Computed values

## NbV$_{3}$Mo$_{2}$ (space group P4/mmm, No. 123)
r2SCAN meta-GGA results
remark: metallic, and in good metals electrons carry most of the heat
bulk-to-shear modulus ratio: 6.24
longitudinal speed of sound: 5.59 km s⁻¹
speed of sound (transverse waves): 2.03 km s⁻¹
average sound velocity: 2.31 km s⁻¹
T$_{Debye}$: 280 K
minimum lattice thermal conductivity: 0.89 W/m·K

## Ag$_{6}$SeSF$_{2}$ (space group P1, No. 1)
r2SCAN with spin–orbit coupling results
remark: The undoped crystal's own electrons and holes change the coefficient by 10 μV/K or more up to 10¹⁸ per cm³ at 600 K and up to 10¹⁹ at 900 K, and the second set's often at heavier doping and lower temperature too. Those values, of which some even have their sign reversed, hang on the gap, and on giving electrons and holes the same relaxation time. r2SCAN usually makes a gap too narrow. HSE06 gives these bands a gap of 1.28 eV
electrical conductivity per relaxation time σ/τ of the undoped material in its most conductive direction at 600 K: 0.0080 ×10¹⁸ per Ω m s
electrical conductivity per relaxation time σ/τ of the undoped material in its most conductive direction at 900 K: 0.14 ×10¹⁸ per Ω m s
undoped electrical conductivity normalised by relaxation time τ (second principal axis, 600 K): 0.0061 ×10¹⁸ per Ω m s
undoped electrical conductivity normalised by relaxation time τ (second principal axis, 900 K): 0.11 ×10¹⁸ per Ω m s
electrical conductivity divided by relaxation time (undoped, third-best conducting axis, 600 K): 0.0024 ×10¹⁸ per Ω m s
electrical conductivity divided by relaxation time (undoped, third-best conducting axis, 900 K): 0.043 ×10¹⁸ per Ω m s

## La$_{2}$SiO$_{4}$Te (space group Pbcm, No. 57)
r2SCAN meta-GGA results
La 5d electron count per atom (filled states): 1.3
occupied La 5d band center relative to the valence band maximum: -4.19 eV
La 4f electron count per atom (filled states): 0.2
occupied La 4f band center relative to the valence band maximum: -3.28 eV
Si 3p electron count per atom (filled states): 0.9
occupied Si 3p band center relative to the valence band maximum: -6.30 eV

## amorphous Sc$_{16.7}$Ta$_{16.7}$O$_{66.7}$
r2SCAN+rVV10 results
remark: a learned potential made the glass
high-frequency dielectric constant: 4.55
ε(0): 21.0